First-principles data

compound; symmetry; theory; remark; result
PtNi2Ge4; R-3m; HSE06; -; "unit cell volume (hexagonal axes) 318.5 Å³; number of formula units Z 3; volume per atom 15.17 Å³"
Cd2ZnTe3; Imm2; HSE06; -; unit cell volume (Z = 2) 397.3 Å³
Ta2CoSi2; C2/m; LDA; -; unit cell volume (20 atoms) 270.0 Å³
CdGa2GeN4; I-42m; r²SCAN; -; unit cell volume (Z = 2) 195.5 Å³
FeZnTe2; R3m; LDA; not the ground state; "unit cell volume (hexagonal axes, Z = 3) 304.6 Å³; volume per atom 25.38 Å³"
Ruddlesden-Popper Ba4Zr3S10; I4/mmm; CHGNet 0.3.0 (machine-learned potential); -; unit cell volume (Z = 2) 914.8 Å³
CoSbS; Pca21; MS1; -; "unit cell volume 198.7 Å³; number of formula units Z 4"
Rh2O3; Pbcn; CHGNet 0.3.0 (machine-learned potential); -; "unit cell volume (20 atoms) 211.3 Å³; volume per atom 10.57 Å³"